- Y2VIr4Ge3 [P-4m2, #115]: r2SCAN states at Fermi level with spin-orbit coupling 0.57 per eV per atom
- BiNiIrO6 [P42nm, #102]: r2SCAN+U electrons per atom (filled shells, Ir 5d) 6.3, band centre from the valence band top (filled shells, Ir 5d) -4.23 eV, electrons per atom (filled shells, O 2p) 4.9, band centre from the valence band top (filled shells, O 2p) -3.50 eV
- VNi6Zn [P4/mmm]: r2SCAN shear modulus 99.8 GPa, Young's modulus 260 GPa, Poisson ratio 0.30, density 8.94 g/cm³, hydrostatic bulk modulus 217 GPa, universal anisotropy index 1.0
- Cu2Ge2MoTe5 [P1], no spin: r2SCAN+rVV10 density 6.43 g/cm³, cohesive energy 3.61 eV/atom, states at Fermi level 0.171 per eV per atom
- Ca4CuP3 [P63/mmc]: r2SCAN mean longitudinal polar phonon 34 meV
- Li3NpPu2Te6 [C2/m, #12]: HSE06 calculated band gap 1.0 eV
- h-Fe7C3: r2SCAN mean Bader basin volume (Fe) 9.3 Å³, mean Bader basin volume (C) 8.7 Å³
- chalcopyrite magnesium silicon arsenide [I-42d, #122]: the RPA on formation and cohesion (on r2SCAN's orbitals) formation energy by the RPA -0.41 eV per atom